Computed values

Cr2B3 (Cmcm) was studied in r2SCAN meta-GGA, where its density of states at the Fermi energy equals 0.44 per eV per atom.

FeRhIr3B3 (Pmmm) was studied in r2SCAN meta-GGA, where its density of states at the Fermi energy equals 0.33 per eV per atom.

Y2MnPt3Ge4 (P-4m2) was studied in r2SCAN meta-GGA, where its density of states at the Fermi energy equals 0.28 per eV per atom.

Within r2SCAN meta-GGA, ordered Zr0.75Ti0.25Zn (P4/mmm) is found to have a density of states at the Fermi energy of 0.19 per eV per atom.

Co2Ta4Se13 (C2/m) was studied in r²SCAN+rVV10, where its density of states at the Fermi energy equals 0.084 per eV per atom.

Within r2SCAN meta-GGA, KSbO3-type Bi3Ru3O11 is found to have a density of states at the Fermi energy of 0.21 per eV per atom.

Sr2ScAg3Sn4 (P-4m2) was studied in r2SCAN meta-GGA, where its density of states at the Fermi energy equals 0.34 per eV per atom.

Within r2SCAN meta-GGA, Sr2Pd3GeSb4 (P-4m2) is found to have a density of states at the Fermi energy of 0.34 per eV per atom.

Mo5Pt3 (Cmmm) was studied in r2SCAN meta-GGA, where its density of states at the Fermi energy equals 0.66 per eV per atom.

CrMn2C (P21/m) was studied in r2SCAN meta-GGA, where its density of states at the Fermi energy equals 0.30 per eV per atom.

Au12Zn3Al (P4/mmm) was studied in r2SCAN meta-GGA, where its density of states at the Fermi energy equals 0.32 per eV per atom.

Ca2NiRh4B4 (Fmmm) was studied in r2SCAN meta-GGA, where its density of states at the Fermi energy equals 0.10 per eV per atom.

Within r2SCAN meta-GGA, Zr4AuZn3 (Pmm2) is found to have a density of states at the Fermi energy of 0.83 per eV per atom.

AuHf4N3 (P63/mmc) was studied in r2SCAN meta-GGA, where its density of states at the Fermi energy equals 0.29 per eV per atom.

Within r2SCAN meta-GGA, AlHf3N2 (P63/mmc) is found to have a density of states at the Fermi energy of 0.28 per eV per atom.

Sc2CoAs (P21/m) was studied in r2SCAN meta-GGA, where its density of states at the Fermi energy equals 0.27 per eV per atom.

Cu2HfGe (Cmcm) was studied in r2SCAN meta-GGA, where its density of states at the Fermi energy equals 0.31 per eV per atom.

Ba2GaAsN (P21/m) was studied in r²SCAN+rVV10, where its density of states at the Fermi energy equals 0.38 per eV per atom.

TbNi2Si2 (I4/mmm) was studied in r2SCAN meta-GGA, where its density of states at the Fermi energy equals 0.60 per eV per atom.

Y3TeSe2 (P-3m1) was studied in r²SCAN+rVV10, where its density of states at the Fermi energy equals 0.51 per eV per atom.

Within r2SCAN meta-GGA, Pd14PtCu (Amm2) is found to have a density of states at the Fermi energy of 1.19 per eV per atom.

Within r2SCAN meta-GGA, double perovskite Eu2MgIrO6 is found to have a density of states at the Fermi energy of 0.76 per eV per atom.

Within r²SCAN+U, Sr2CaMnO6 (Pm) is found to have a density of states at the Fermi energy of 0.43 per eV per atom.

HfPt12Sn3 (P4/mmm) was studied in r2SCAN meta-GGA, where its density of states at the Fermi energy equals 0.26 per eV per atom.

Within r2SCAN meta-GGA, Hf4Fe2In5 (P2/m) is found to have a density of states at the Fermi energy of 0.40 per eV per atom.

Within r²SCAN+U, Ra4LuMn3O12 (R-3m) is found to have a density of states at the Fermi energy of 0.50 per eV per atom.

CaNiIrGe2 (I-4m2) was studied in r2SCAN meta-GGA, where its density of states at the Fermi energy equals 0.41 per eV per atom.

LaCo4Ge4 (I4/m) was studied in r2SCAN meta-GGA, where its density of states at the Fermi energy equals 0.55 per eV per atom.

ScTe2 (Immm) was studied in r²SCAN+rVV10, where its density of states at the Fermi energy equals 0.28 per eV per atom.

Within r2SCAN meta-GGA, Sr3Pt3Sn (Cmcm) is found to have a density of states at the Fermi energy of 0.59 per eV per atom.

Within r2SCAN meta-GGA, Pa3Ni4Si4 (Immm) is found to have a density of states at the Fermi energy of 0.76 per eV per atom.

CeRh2Si (Cmcm) was studied in r2SCAN meta-GGA, where its density of states at the Fermi energy equals 0.98 per eV per atom.